Crystal & Space group & Functional & Remark & Result \\
\hline
ordered Cd0.75Zn0.25O & Pmn2_1 & HSE06 with spin–orbit coupling & - & undoped thermopower S at 900 K with relaxation time inversely proportional to the DOS -698 μV K⁻¹ \\
calcium bismuth selenide Ca2Bi2Se5 & P-3m1 & HSE06 with spin–orbit coupling & - & undoped thermopower S at 600 K with relaxation time inversely proportional to the DOS -400 μV K⁻¹; undoped thermopower S at 900 K with relaxation time inversely proportional to the DOS -267 μV K⁻¹ \\
Y4Te3Se2S2 & C2/m & r2SCAN with spin–orbit coupling & - & undoped thermopower S at 900 K with relaxation time inversely proportional to the DOS -862 μV K⁻¹ \\
strontium iridium phosphide SrIr2P2 & P3_221 & r2SCAN with spin–orbit coupling & The undoped crystal's own electrons and holes change the coefficient by 10 μV/K or more up to 10¹⁸ per cm³ at 300 K, up to 10²⁰ at 600 K and up to 10²⁰ at 900 K, and the second set's often at heavier doping and lower temperature too. Those values, of which some even have their sign reversed, hang on the gap, and on giving electrons and holes the same relaxation time. r2SCAN usually makes a gap too narrow. HSE06 gives these bands a gap of 0.51 eV & undoped thermopower S at 300 K with relaxation time inversely proportional to the DOS -83 μV K⁻¹; undoped thermopower S at 600 K with relaxation time inversely proportional to the DOS -52 μV K⁻¹; undoped thermopower S at 900 K with relaxation time inversely proportional to the DOS -53 μV K⁻¹ \\
Na6WP4 & P63mc & HSE06 with spin–orbit coupling & - & undoped thermopower S at 900 K with relaxation time inversely proportional to the DOS -376 μV K⁻¹ \\
BiInS2 & C2/m & r2SCAN with spin–orbit coupling & The undoped crystal's own electrons and holes change the coefficient by 10 μV/K or more up to 10²⁰ per cm³ at 300 K, up to 10²⁰ at 600 K and up to 10²⁰ at 900 K, and the second set's often at heavier doping and lower temperature too. Those values hang on the overlap, and on giving electrons and holes the same relaxation time. r2SCAN can close a real gap. HSE06 gives these bands no gap & undoped thermopower S at 600 K with relaxation time inversely proportional to the DOS 12 μV K⁻¹; undoped thermopower S at 900 K with relaxation time inversely proportional to the DOS 25 μV K⁻¹ \\
FeSi-type GaPt & - & HSE06 with spin–orbit coupling & - & undoped thermopower S at 300 K with relaxation time inversely proportional to the DOS 2 μV K⁻¹; undoped thermopower S at 600 K with relaxation time inversely proportional to the DOS -13 μV K⁻¹; undoped thermopower S at 900 K with relaxation time inversely proportional to the DOS -27 μV K⁻¹ \\
strontium vanadium oxide SrV2O6 & P-31m & r2SCAN with spin–orbit coupling & - & undoped thermopower S at 900 K with relaxation time inversely proportional to the DOS -467 μV K⁻¹ \\
copper gold aluminum telluride CuAuAl2Te4 & I-4 & HSE06 with spin–orbit coupling & - & undoped thermopower S at 900 K with relaxation time inversely proportional to the DOS -887 μV K⁻¹ \\
barium copper scandium sulfide BaCuScS3 & Cmcm & HSE06 with spin–orbit coupling & - & undoped thermopower S at 900 K with relaxation time inversely proportional to the DOS -598 μV K⁻¹ \\
strontium copper arsenide SrCuAs & P6_3/mmc & HSE06 with spin–orbit coupling & - & undoped thermopower S at 300 K with relaxation time inversely proportional to the DOS 770 μV K⁻¹; undoped thermopower S at 600 K with relaxation time inversely proportional to the DOS 384 μV K⁻¹; undoped thermopower S at 900 K with relaxation time inversely proportional to the DOS 267 μV K⁻¹ \\
RuTbAsO & P4/nmm & r2SCAN with spin–orbit coupling & The undoped crystal's own electrons and holes change the coefficient by 10 μV/K or more up to 10²¹ per cm³ at 300 K, up to 10²¹ at 600 K and up to 10²¹ at 900 K, and the second set's often at heavier doping and lower temperature too. Those values hang on the overlap, and on giving electrons and holes the same relaxation time. r2SCAN can close a real gap. In the DFT code and without spin-orbit coupling, HSE06 gives these bands no gap & undoped thermopower S at 300 K with relaxation time inversely proportional to the DOS 4 μV K⁻¹; undoped thermopower S at 600 K with relaxation time inversely proportional to the DOS -1 μV K⁻¹; undoped thermopower S at 900 K with relaxation time inversely proportional to the DOS -11 μV K⁻¹ \\
InGeS3 & C2/m & HSE06 with spin–orbit coupling & - & undoped thermopower S at 900 K with relaxation time inversely proportional to the DOS -772 μV K⁻¹ \\
Cu2Al2Te3S & C2 & r2SCAN with spin–orbit coupling & - & undoped thermopower S at 900 K with relaxation time inversely proportional to the DOS -696 μV K⁻¹ \\
Ba3V2S8 & R-3m & r2SCAN with spin–orbit coupling & - & undoped thermopower S at 900 K with relaxation time inversely proportional to the DOS 762 μV K⁻¹ \\
LaAsP4 & P2_1/m & HSE06 with spin–orbit coupling & - & undoped thermopower S at 300 K with relaxation time inversely proportional to the DOS -933 μV K⁻¹; undoped thermopower S at 600 K with relaxation time inversely proportional to the DOS -541 μV K⁻¹; undoped thermopower S at 900 K with relaxation time inversely proportional to the DOS -379 μV K⁻¹ \\
Rb2PtTe2 & Immm & r2SCAN with spin–orbit coupling & The undoped crystal's own electrons and holes change the coefficient by 10 μV/K or more up to 10¹⁹ per cm³ at 900 K, and the second set's often at heavier doping and lower temperature too. Those values hang on the gap, and on giving electrons and holes the same relaxation time. r2SCAN usually makes a gap too narrow. HSE06 gives these bands a gap of 1.57 eV & undoped thermopower S at 600 K with relaxation time inversely proportional to the DOS -913 μV K⁻¹; undoped thermopower S at 900 K with relaxation time inversely proportional to the DOS -632 μV K⁻¹ \\
In2CuPSe2 & I-4m2 & r2SCAN with spin–orbit coupling & The undoped crystal's own electrons and holes change the coefficient by 10 μV/K or more up to 10¹⁸ per cm³ at 300 K, up to 10¹⁹ at 600 K and up to 10²⁰ at 900 K, and the second set's often at heavier doping and lower temperature too. Those values, of which some even have their sign reversed, hang on the gap, and on giving electrons and holes the same relaxation time. r2SCAN usually makes a gap too narrow & undoped thermopower S at 900 K with relaxation time inversely proportional to the DOS -50 μV K⁻¹ \\